Calculated properties

tetragonal Mn₂B in I4/mcm, tetragonal was studied in B3LYP, where its total magnetic moment per atom equals 2.22 μ_B/atom.
Within r²SCAN, InRhVO6 in P-1 (remark: the magnetic order is undecided) is found to have a total magnetic moment per atom of 0.00 μ_B/atom.
Within GGA-PBEsol, Co₄RuZr in F4̄3m, cubic ((001) plane strained biaxially by +2%, remaining dimensions unchanged) is found to have a total magnetic moment per atom of 1.09 μ_B/atom.
Within GGA-PBEsol, Co7CuNi2 in P3m1 is found to have a total magnetic moment per atom of 1.25 μ_B/atom.
Within GGA-PBEsol, ZrVSi2O7 in C2 (spins alternating (001) planes) is found to have a total magnetic moment per atom of 0.00 μ_B/atom.
Within r²SCAN, OsNa₂O₅ in Cc, monoclinic is found to have a total magnetic moment per atom of 0.00 μ_B/atom.
Sn₂AlIn₃Hg₂P₈ in P4̄, tetragonal was studied in r2SCAN+rVV10, where its total magnetic moment per atom equals 0.00 μ_B/atom.
CrCoAs in P-62m was studied in r²SCAN, where its total magnetic moment per atom equals 1.42 μ_B/atom.
Within r²SCAN, VGe in Cmcm, orthorhombic is found to have a total magnetic moment per atom of 0.00 μ_B/atom.
CuNi₃Co₄ in P2/m, monoclinic ([010] axis strained uniaxially by +2%) was studied in GGA-PBEsol, where its total magnetic moment per atom equals 1.05 μ_B/atom.
MoNi₃O₆ in R3, rhombohedral was studied in r2SCAN+U, where its total magnetic moment per atom equals 0.00 μ_B/atom.
Within r²SCAN, Al₂La₃Ca in Pmc2₁, orthorhombic is found to have a total magnetic moment per atom of 0.05 μ_B/atom.
NbTiO₄ in P2₁/c, monoclinic was studied in r2SCAN+U, where its total magnetic moment per atom equals 0.00 μ_B/atom.
Within mBEEF, NiCo₃(111) surface in Pm3̄m, cubic (6.0 Å thick film) is found to have a total magnetic moment per atom of 1.56 μ_B/atom.
NbCeCa₂O₆ in Pc, monoclinic was studied in r2SCAN+U, where its total magnetic moment per atom equals 0.10 μ_B/atom.
OsCr₂TlO₈ in Cmmm, orthorhombic was studied in r2SCAN+U, where its total magnetic moment per atom equals 0.00 μ_B/atom.